Simulation summary

| Compound | Symmetry | Theory | DFT (RPBE) adsorption energy for N* [eV] |
|---|---|---|---|
| Sc3SbSe2 (010) surface | Immm | RPBE | 0.49 |